With GAM, we obtain for NOSc₂ (C2/m) a volume of the unit cell (Z = 2) of 92.68 Å³ and a volume per atom of 11.58 Å³.
Calculations on Au₂CuPd₃Sn₂ (Pmm2) with GGA-PBEsol yield a unit cell volume of 130.0 Å³ and a number of atoms in the cell of 8.
Calculations on Ag2Ga2SSe3 (C2) with r²SCAN yield a cell volume V of 382.4 Å³ and a number of atoms in the cell of 16.
Calculations on CuGe₂O₅ (Pmma) with r2SCAN+rVV10 yield a volume of the unit cell of 155.0 Å³ and a number of formula units Z of 2.
Calculations on RuRh3 (Pm-3m) with PET-OMAD-S (machine-learned potential) yield a unit cell volume of 53.74 Å³, a number of formula units Z of 1 and a volume per atom of 13.44 Å³.
Calculations on ordered Ba₀.₅Sr₀.₅Sn₀.₅Ge₀.₅ (Amm2) with LDA yield a cell volume V of 256.2 Å³ and a number of atoms in the cell of 8.
With r2SCAN+rVV10, we obtain for ordered Cd₀.₅Zn₀.₅GeP₂ (I-4) a unit-cell volume (16 atoms) of 335.0 Å³.
Calculations on Ga₇P₅Sb₂ (R3m) with GGA-PBEsol yield a cell volume (hexagonal axes) of 939.5 Å³, a number of atoms in the cell of 42 and a volume per atom of 22.37 Å³.
Calculations on Ni2MnGa (Fm-3m) with optB88-vdW yield a unit-cell volume (Z = 4) of 194.7 Å³.
Calculations on Sc8As3Te4S (R-3m) with r²SCAN yield a conventional cell volume (hexagonal axes) of 1082 Å³, a number of formula units Z of 3 and a volume per atom of 22.54 Å³.
Calculations on YIG garnet with r²SCAN yield a unit-cell volume (Z = 8) of 1885 Å³.
Calculations on Ca4Hf3TiO12 (I4mm) with r2SCAN+rVV10 yield a unit cell volume of 529.2 Å³, a number of formula units Z of 2 and a volume per atom of 13.23 Å³.
With r²SCAN, we obtain for Ag₃Pt₅ (Amm2) a unit-cell volume of 255.3 Å³ and a number of formula units Z of 2.
With AM05, we obtain for LiNiSiY (F-43m) a volume of the conventional unit cell (Z = 4) of 234.0 Å³ and a volume per atom of 14.63 Å³.
With r²SCAN, we obtain for Ba₂₄HfMo₇O₄₈ (P1) a unit cell volume (80 atoms) of 1307 Å³ and a volume per atom of 16.34 Å³.
Calculations on Ti3Tc2Zn (P-3m1) with r2SCAN+rVV10 yield a volume of the unit cell of 88.44 Å³ and a number of atoms in the cell of 6.
With GFN1-xTB (tight binding), we obtain for SC16 gallium arsenide a cell volume V of 353.2 Å³ and a number of formula units Z of 8.
With r²SCAN, we obtain for BFe₆Si₂ (P-62m) a unit cell volume of 96.21 Å³ and a number of formula units Z of 1.
With r2SCAN+rVV10, we obtain for KSiTe₂ (I-42m) a cell volume (32 atoms) of 1324 Å³.
Calculations on P₄W (C2/c) with SevenNet-0 (machine-learned potential) yield a unit-cell volume (Z = 4) of 325.6 Å³.
With r²SCAN, we obtain for Li₂ZrF₆ (lithium hexafluorozirconate) (P-31m) a unit cell volume (9 atoms) of 98.55 Å³.
Calculations on Ag₃LiMn₂O₆ (C2/m) with GGA-PBE yield a unit cell volume of 280.8 Å³ and a number of atoms in the cell of 24.
With r²SCAN, we obtain for CsCl-type hafnium nitride a volume of the unit cell (2 atoms) of 22.06 Å³ and a volume per atom of 11.03 Å³.
Calculations on HfInNTi (P-3m1) with r²SCAN yield a cell volume of 124.6 Å³, a number of atoms in the cell of 8 and a volume per atom of 15.58 Å³.